Computed values

Crystal  Symmetry  Functional  Result
C12H9ClN2O4  P-1  r2SCAN+rVV10  electron density-of-states effective mass 3.3 m0; N_C (300 K) 1.5e+20 per cm³; energy of the next conduction band above the lowest one 0.03 eV; hole effective mass m_p* 1.7 m0; density-of-states mass m_d* for holes 2.2 m0; valence-band effective DOS at 300 K 7.9e+19 per cm³
Bi₄Sn₃  P4̄3m  r2SCAN+rVV10  electron density-of-states effective mass 0.063 m0; N_C (300 K) 4e+17 per cm³; energy of the next conduction band above the lowest one 0.06 eV; hole effective mass m_p* 0.37 m0; density-of-states mass m_d* for holes 2.1 m0; valence-band effective DOS at 300 K 7.4e+19 per cm³
Ca2NiCoSi4O12  C2  r2SCAN+U  electron density-of-states effective mass 25 m0; N_C (300 K) 3.1e+21 per cm³; energy difference from the first conduction band to the next with the same spin 0.30 eV; density-of-states mass m_d* for holes 18 m0; valence-band effective DOS at 300 K 1.9e+21 per cm³; valence-band separation E_v1 − E_v2 within the VBM spin channel 0.03 eV
MgIn₂Te₄ (magnesium indium telluride)  I4̄  r2SCAN+rVV10  electron density-of-states effective mass 0.20 m0; N_C (300 K) 2.3e+18 per cm³; energy of the next conduction band above the lowest one 0.36 eV; hole effective mass m_p* 0.74 m0; density-of-states mass m_d* for holes 1.9 m0; valence-band effective DOS at 300 K 6.7e+19 per cm³
Be₃ZnRbF₉  P6̄c2  DFT-r2SCAN  electron density-of-states effective mass 0.63 m0; N_C (300 K) 1.2e+19 per cm³; energy of the next conduction band above the lowest one 1.27 eV; hole effective mass m_p* 18 m0; density-of-states mass m_d* for holes 24 m0; valence-band effective DOS at 300 K 3e+21 per cm³
Ti₂FeKO₆  C2/c  r2SCAN+U  electron density-of-states effective mass 5.7 m0; N_C (300 K) 3.4e+20 per cm³; energy difference from the first conduction band to the next with the same spin 0.00 eV; hole effective mass m_p* 9.7 m0; density-of-states mass m_d* for holes 12 m0; valence-band effective DOS at 300 K 1.1e+21 per cm³
Tl2SrMgCl6  R-3  r2SCAN+rVV10  electron density-of-states effective mass 1.4 m0; N_C (300 K) 4e+19 per cm³; energy of the next conduction band above the lowest one 0.19 eV; hole effective mass m_p* 2.9 m0; density-of-states mass m_d* for holes 5.9 m0; valence-band effective DOS at 300 K 3.6e+20 per cm³
Na₂Lu₃Te₄O₁₂I₃  P2/c  DFT-r2SCAN  electron density-of-states effective mass 2.2 m0; N_C (300 K) 8e+19 per cm³; energy of the next conduction band above the lowest one 0.11 eV; hole effective mass m_p* 0.80 m0; density-of-states mass m_d* for holes 3.4 m0; valence-band effective DOS at 300 K 1.6e+20 per cm³
HfSc₂Cs₂S₆  C2/m  r2SCAN+rVV10  electron density-of-states effective mass 1.3 m0; N_C (300 K) 3.6e+19 per cm³; energy of the next conduction band above the lowest one 0.42 eV; hole effective mass m_p* 0.71 m0; density-of-states mass m_d* for holes 2.1 m0; valence-band effective DOS at 300 K 7.7e+19 per cm³
UBa₂Li₃S₆  C2/m  r2SCAN+rVV10  electron density-of-states effective mass 18 m0; N_C (300 K) 1.8e+21 per cm³; energy difference from the first conduction band to the next with the same spin 0.00 eV; density-of-states mass m_d* for holes 23 m0; valence-band effective DOS at 300 K 2.8e+21 per cm³; valence-band separation E_v1 − E_v2 within the VBM spin channel 0.49 eV
Pd(NH₃)₄Cl₂·4NH₃  P2₁/c  r2SCAN+rVV10  electron density-of-states effective mass 11 m0; N_C (300 K) 9.1e+20 per cm³; energy of the next conduction band above the lowest one 0.00 eV; density-of-states mass m_d* for holes 22 m0; valence-band effective DOS at 300 K 2.7e+21 per cm³; splitting of the top two valence bands 0.00 eV
Bi₄Ti₃O₁₂ (bismuth titanate)  I4/mmm  DFT-r2SCAN  electron density-of-states effective mass 2.3 m0; N_C (300 K) 9e+19 per cm³; energy of the next conduction band above the lowest one 0.00 eV; hole effective mass m_p* 1.5 m0; density-of-states mass m_d* for holes 1.9 m0; valence-band effective DOS at 300 K 6.7e+19 per cm³
MgCoF5  Immm  r2SCAN+U  electron density-of-states effective mass 27 m0; N_C (300 K) 3.5e+21 per cm³; energy difference from the first conduction band to the next with the same spin 0.00 eV; hole effective mass m_p* 7.5 m0; density-of-states mass m_d* for holes 14 m0; valence-band effective DOS at 300 K 1.4e+21 per cm³
Cd₂MgTeO₆  P2₁/c  DFT-r2SCAN  electron density-of-states effective mass 0.27 m0; N_C (300 K) 3.5e+18 per cm³; energy of the next conduction band above the lowest one 2.40 eV; hole effective mass m_p* 2.8 m0; density-of-states mass m_d* for holes 2.8 m0; valence-band effective DOS at 300 K 1.2e+20 per cm³
Tb₂BaS₄  Pnma  r2SCAN+rVV10  electron density-of-states effective mass 0.57 m0; N_C (300 K) 1.1e+19 per cm³; energy of the next conduction band above the lowest one 0.28 eV; hole effective mass m_p* 1.0 m0; density-of-states mass m_d* for holes 1.4 m0; valence-band effective DOS at 300 K 4.1e+19 per cm³
Li5S2Cl  P21/c  DFT-r2SCAN  electron density-of-states effective mass 0.58 m0; N_C (300 K) 1.1e+19 per cm³; energy of the next conduction band above the lowest one 0.00 eV; hole effective mass m_p* 2.4 m0; density-of-states mass m_d* for holes 2.5 m0; valence-band effective DOS at 300 K 1e+20 per cm³
Tb₂GeBr₂  P3̄m1  r2SCAN+rVV10  electron density-of-states effective mass 1.0 m0; N_C (300 K) 2.6e+19 per cm³; energy of the next conduction band above the lowest one 2.50 eV; hole effective mass m_p* 1.1 m0; density-of-states mass m_d* for holes 2.3 m0; valence-band effective DOS at 300 K 9e+19 per cm³
GdTlSiS₄  P2₁  r2SCAN+rVV10  electron density-of-states effective mass 9.9 m0; N_C (300 K) 7.8e+20 per cm³; energy difference from the first conduction band to the next with the same spin 0.01 eV; hole effective mass m_p* 1.3 m0; density-of-states mass m_d* for holes 2.8 m0; valence-band effective DOS at 300 K 1.2e+20 per cm³
OsCs₂O₃  P6₃/mmc  r2SCAN+rVV10  electron density-of-states effective mass 43 m0; N_C (300 K) 7.1e+21 per cm³; energy difference from the first conduction band to the next with the same spin 0.00 eV; density-of-states mass m_d* for holes 36 m0; valence-band effective DOS at 300 K 5.5e+21 per cm³; valence-band separation E_v1 − E_v2 within the VBM spin channel 0.00 eV
C₂H₃ON₅  P2₁/m  r2SCAN+rVV10  electron density-of-states effective mass 6.1 m0; N_C (300 K) 3.7e+20 per cm³; energy of the next conduction band above the lowest one 0.01 eV; hole effective mass m_p* 6.3 m0; density-of-states mass m_d* for holes 16 m0; valence-band effective DOS at 300 K 1.6e+21 per cm³
Cs3Sr2I2Cl5  I4/mmm  r2SCAN+rVV10  electron density-of-states effective mass 0.37 m0; N_C (300 K) 5.8e+18 per cm³; energy of the next conduction band above the lowest one 0.35 eV; hole effective mass m_p* 3.4 m0; density-of-states mass m_d* for holes 8.5 m0; valence-band effective DOS at 300 K 6.2e+20 per cm³
Rb₂PoI₆  I4/m  r2SCAN+rVV10  electron density-of-states effective mass 1.4 m0; N_C (300 K) 4.2e+19 per cm³; energy of the next conduction band above the lowest one 0.65 eV; hole effective mass m_p* 1.3 m0; density-of-states mass m_d* for holes 5.5 m0; valence-band effective DOS at 300 K 3.3e+20 per cm³
Cs₂O₂ (cesium peroxide)  Immm  r2SCAN+rVV10  electron density-of-states effective mass 0.93 m0; N_C (300 K) 2.2e+19 per cm³; energy of the next conduction band above the lowest one 0.48 eV; hole effective mass m_p* 1.7 m0; density-of-states mass m_d* for holes 1.7 m0; valence-band effective DOS at 300 K 5.7e+19 per cm³
AuYBaTe₂Se  Cmcm  r2SCAN+rVV10  electron density-of-states effective mass 0.73 m0; N_C (300 K) 1.6e+19 per cm³; energy of the next conduction band above the lowest one 0.17 eV; hole effective mass m_p* 0.39 m0; density-of-states mass m_d* for holes 0.46 m0; valence-band effective DOS at 300 K 7.9e+18 per cm³